Simulation summary

BaAuPuS3 (space group #63); r²SCAN; mean Bader charge (Ba): 1.50 e; mean Bader charge (Au): -0.07 e; mean Bader charge (Pu): 1.79 e; mean Bader charge (S): -1.07 e
La4Pd3Au (space group Pmm2); r²SCAN; mean Bader charge (La): 1.41 e; mean Bader charge (Pd): -1.38 e; mean Bader charge (Au): -1.49 e
Li3Mn3RhS8 (space group #166); r²SCAN; mean Bader charge (Li): 0.90 e; mean Bader charge (Mn): 1.36 e; mean Bader charge (Rh): 0.63 e; mean Bader charge (S): -0.93 e
KInBrCl (space group #99); r2SCAN+rVV10; mean Bader charge (K): 0.86 e; mean Bader charge (In): 0.70 e; mean Bader charge (Br): -0.74 e; mean Bader charge (Cl): -0.82 e
Ba4Zn3 (space group I4/mmm); r2SCAN+rVV10; mean Bader charge (Ba): 0.79 e; mean Bader charge (Zn): -1.05 e
Zr3FeZn (space group #69); r²SCAN; mean Bader charge (Zr): 0.98 e; mean Bader charge (Fe): -1.83 e; mean Bader charge (Zn): -1.11 e
Y3ScSb4 (space group P2/c); r2SCAN+rVV10; mean Bader charge (Y): 1.73 e; mean Bader charge (Sc): 1.61 e; mean Bader charge (Sb): -1.70 e
Zr5RuSb3 (space group #193); r²SCAN; mean Bader charge (Zr): 1.24 e; mean Bader charge (Ru): -1.62 e; mean Bader charge (Sb): -1.53 e
orthoferrite ytterbium ferrite; r2SCAN+U; mean Bader charge (Yb): 2.16 e; mean Bader charge (Fe): 1.89 e; mean Bader charge (O): -1.35 e
SrAmHfTiO6 (space group F-43m); r2SCAN+U; mean Bader charge (Sr): 1.63 e; mean Bader charge (Am): 1.68 e; mean Bader charge (Hf): 2.64 e; mean Bader charge (Ti): 2.36 e; mean Bader charge (O): -1.39 e
Ti2FePd (space group #123); r²SCAN; mean Bader charge (Ti): 1.28 e; mean Bader charge (Fe): -1.23 e; mean Bader charge (Pd): -1.33 e
Rb2CaCe2S6 (space group #12); r2SCAN+rVV10; mean Bader charge (Rb): 0.82 e; mean Bader charge (Ca): 1.52 e; mean Bader charge (Ce): 1.97 e; mean Bader charge (S): -1.19 e
CaSc2Ni9 (space group #166); r²SCAN; mean Bader charge (Ca): 1.32 e; mean Bader charge (Sc): 1.55 e; mean Bader charge (Ni): -0.49 e
Ca2Cu3ZnAl4 (space group #115); r²SCAN; mean Bader charge (Ca): 1.38 e; mean Bader charge (Cu): -1.85 e; mean Bader charge (Zn): -1.07 e; mean Bader charge (Al): 0.96 e
Rb3VCl6 (space group #15); r2SCAN+U+rVV10; mean Bader charge (Rb): 0.87 e; mean Bader charge (V): 1.80 e; mean Bader charge (Cl): -0.73 e
Sc2HfCo3 (space group P-3m1); r²SCAN; mean Bader charge (Sc): 1.46 e; mean Bader charge (Hf): 1.29 e; mean Bader charge (Co): -1.40 e
Tl3PbCu2F9 (space group #5); r2SCAN+U; mean Bader charge (Tl): 0.88 e; mean Bader charge (Pb): 1.58 e; mean Bader charge (Cu): 1.42 e; mean Bader charge (F): -0.78 e
La5Zr2S12 (space group C2/m); r2SCAN+rVV10; mean Bader charge (La): 1.96 e; mean Bader charge (Zr): 2.20 e; mean Bader charge (S): -1.19 e
K5Ti3F14 (space group P4/mnc); r2SCAN+U; mean Bader charge (K): 0.90 e; mean Bader charge (Ti): 2.21 e; mean Bader charge (F): -0.80 e
Ta5VSn2 (space group #115); r²SCAN; mean Bader charge (Ta): 0.25 e; mean Bader charge (V): 0.60 e; mean Bader charge (Sn): -0.92 e
Ta6NiAu (space group Pm-3); r²SCAN; mean Bader charge (Ta): 0.48 e; mean Bader charge (Ni): -1.02 e; mean Bader charge (Au): -1.88 e
La2CuPtO6 (space group #12); r2SCAN+U; mean Bader charge (La): 2.16 e; mean Bader charge (Cu): 1.24 e; mean Bader charge (Pt): 1.52 e; mean Bader charge (O): -1.18 e
BaRh3Si2 (space group P6/mmm); r²SCAN; mean Bader charge (Ba): 1.25 e; mean Bader charge (Rh): -0.78 e; mean Bader charge (Si): 0.55 e
K2CaInSb2 (space group #72); r2SCAN+rVV10; mean Bader charge (K): 0.76 e; mean Bader charge (Ca): 1.34 e; mean Bader charge (In): 0.15 e; mean Bader charge (Sb): -1.50 e